At the DFT (r2SCAN) level, ScAuSi in P-6m2 shows an imaginary part of the interband dielectric function at 0.5 eV of 0.91, an imaginary part of the interband dielectric function at 0.75 eV of 7.2, an imaginary part of the interband dielectric function at 1 eV of 20, an imaginary part of the interband dielectric function at 1.25 eV of 29, an imaginary part of the interband dielectric function at 1.5 eV of 41 and an imaginary part of the interband dielectric function at 2 eV of 17.

At the DFT (r2SCAN) level, AuCu deposited on amorphous Al2O3 (remark: a learned potential made the glass; this method failed a lab check: effective work function on HfO₂) shows a metal gate effective work function of 4.60 eV.

According to r2SCAN+rVV10, C11H11ClN2O3 in P-1 has an elastic constant C24 of -8.2 GPa, an elastic constant C25 of -6.4 GPa, an elastic constant C26 of 1.6 GPa, an elastic constant C34 of -0.2 GPa, an elastic constant C35 of -5.8 GPa and an elastic constant C36 of 1.2 GPa.

According to r2SCAN shifted to the HSE06 gap + SOC, BiCdO2At in P21/m has a calculated optical absorption onset relative to Eg of 0.36 eV, a direct absorption onset at α = 10 μm⁻¹ of 2.84 eV, a direct absorption coefficient at 589 nm of 2.3 per μm and a limiting efficiency of a 0.5-micrometre-thick solar cell based on the direct absorption spectrum of 18.0 %.

According to r2SCAN+U, the sodium neptunium oxide Na6NpO6 in R-3 has a mean Bader effective charge QB of Na of 0.86 e, a mean Bader effective charge QB of Np of 2.73 e and a mean Bader effective charge QB of O of -1.31 e.

At the PET-OMat-S (machine-learned potential) level, the yttrium tantalum boride YTaB4 in P6/mmm shows a wavenumber of the lowest-lying optical phonon at the Brillouin zone centre (negative if imaginary) of 165.6 cm⁻¹.

According to r2SCAN+U, CsFeMo2O8 in P-3 has an elastic constant C15 of -0.7 GPa.

According to DFT (r2SCAN), the sodium phosphide Na3P11 in Pbcn has a ΔE(VB1–VB2) of 0.00 eV.

At the DFT (r2SCAN) level, the scandium cobalt germanide Sc3Co2Ge3 in Cmcm shows a DOS at EF of 0.35 per eV per atom.

At the DFT (r2SCAN) level, CrB-type ScSi in Cmcm shows a calculated density of 3.36 g cm⁻³, a formation energy ΔEcp relative to the most competing phases of -79 meV atom⁻¹, an E_coh of 5.21 eV per atom and a DOS at the Fermi level of 0.49 per eV per atom. Experimentally, it has a density of 3.363 g/cm³ (X-ray).

According to DFT (r2SCAN), recoil-free γ-ray resonance absorption by iridium-193 in chromium iridium phosphide CrIr5P in P4/mmm has an average isomer shift relative to Ir metal of 0.05 mm/s.

According to r2SCAN+U, double perovskite Ba2MnMoO6 has a net magnetization of 0.0 Bohr magnetons per atom.

At the SOGGA11 level, the barium cobalt zinc selenide Ba2CoZnSe6 in Fm-3m shows a net magnetization of 0.1 Bohr magnetons per atom.

At the DFT (r2SCAN) level, intermetallic RhGa4Al in I4/mcm shows a worst-axis resistivity scaling figure of merit ρ0 × λ of 20.5 ×10⁻¹⁶ Ω m².

According to DFT (r2SCAN), a Tl contact to ZnTe(110) has an interfacial energy of 0.19 J m⁻².

According to DFT (r2SCAN), the (001) surface of Cu6GaGe in Pmm2 has a γ_surf of 1.1 J m⁻².

According to r2SCAN+U, CoSiF6 in R-3 (at 600 K) has a median free path of the heat carriers of 11 nm, a median speed of heat-carrying phonons of 3.5 km/s and a median phonon lifetime (heat-carrying modes) of 3.0 ps.

At the a learned potential, quasi-harmonic to first order, on a structure that the potential relaxed and DFT didn't level, Mg(BF4)F in C2/c shows a direction-averaged linear CTE at room temperature (MLIP) of 24.9 ppm/K, an average Grüneisen parameter at room temperature from a machine-learning potential of 0.66 and a constant-volume temperature derivative of pressure at room temperature from a machine-learned force field of 1.65 MPa/K.

At the DFT (r2SCAN) level, the lanthanum cobalt carbide La2CoC4 in Ibam shows a DOS at EF of 0.25 per eV per atom.

According to r2SCAN+rVV10, amorphous Al70B25Zr5 oxide (remark: a learned potential made the glass) has a vibrational specific heat (harmonic, T = 500 K) of 0.998 J g⁻¹ K⁻¹ and a vibrational specific heat (harmonic, T = 600 K) of 1.06 J g⁻¹ K⁻¹.

According to r2SCAN + SOC, the thallium bromide TlBr2 in Pnna has a S_undoped(900 K) of -846 uV/K.

According to mBEEF, Al substituting for Fe in L12 FePd3 in Pm-3m (25% Al) has a density of states N(E) averaged over approximately EF ± 0.4 eV of 0.678 states/eV per atom, a degree of spin polarisation around EF of -32.17 %, a M_tot per cell of 13.68 μ_B and a maximum local spin moment of 3.504 μ_B.

According to r2SCAN+U, 2H-CuFeO2 in P63/mmc (at 600 K) has a median free path of the heat carriers of 41 nm, a median speed of heat-carrying phonons of 3.9 km/s and a median phonon lifetime (heat-carrying modes) of 9.6 ps.

At the DFT (r2SCAN) level, intermetallic IrPdAl2 in P4/mmm shows a real dielectric function ε1(633 nm) of -4.3 and an imaginary permittivity ε″ at 633 nm of 7.2.